compound; space group; method; remark; total spin moment [μB per formula unit]
PO2; Pnma; HSE06+D3; -; 0.00
CaSc2Se4; R-3m; HSE06+D3; -; 0.00
Fe3C (iron carbide); R-3c; PBE; -; 5.25
YPaPt2; Amm2; r²SCAN; -; 0.00
EuC2 (europium dicarbide); I4/mmm; PBEsol+U; "doubtful: the result may owe much to the strain of another method's geometry; other calculations of this phase find no net moment"; 6.81
Heusler Co2FeIn; -; PBEsol; -; 5.10
Li4NbS2Cl3; P6_3/mmc; r²SCAN+rVV10; -; 0.00
NaBi3; Pmmm; r²SCAN; -; 0.00
pseudobrookite magnesium dititanate; -; r²SCAN+rVV10; -; 0.00
Mg2CrFeAl2O8; Imm2; HSE06; not the ground state; 8.00
Na3WO4Cl; P4/nmm; r²SCAN; -; 0.00
In2Ta2O5; C2/m; r²SCAN; -; 0.00
Hf2ZrO6; I4/m; r²SCAN0; -; 0.00
CdMnTiO4; Imma; PBE+U; -; 0.00
Li2CrOCl5; Cm; r²SCAN; another spin order may be lower; 1.00
Zn4SeS3; P-43m; r²SCAN+rVV10; -; 0.00
V4S7Se; R3m; PBEsol; another spin order may be lower; 2.63
AgZnInSe3; Cm; r²SCAN+rVV10; -; 0.00
RhIrAl2; P4/mmm; r²SCAN; -; 0.00
Cs3YF6; P2_1/c; r²SCAN; -; 0.00
Cs2ZrAs2O8; Pnma; r²SCAN; -; 0.00
CuCoS4; P2/m; r²SCAN; -; 1.12
YbCu2; Fd-3m; r²SCAN; -; 0.00
MnSi2; P4/mmm; PBEsol; -; 0.35
VAs2 (vanadium diarsenide); C2/m; r²SCAN; -; 0.00
Mn5CdSe; P4/mmm; WC; -; 0.00
Cr2Mn4Al3C3; C2/c; r²SCAN; -; 0.00
TiZnSb; P4/nmm; r²SCAN; the magnetic order is undecided; 0.34
Cd4Al6Te13; I-43m; HSE06+D3; -; 0.00
Ba3RuTi2O9; P4/mmm; revPBE; "doubtful; another spin order may be lower"; 0.69
stannite-type Cu2CoSiS4; -; r²SCAN; not the ground state; 3.00
L21 YAg2In; -; r²SCAN; -; 0.00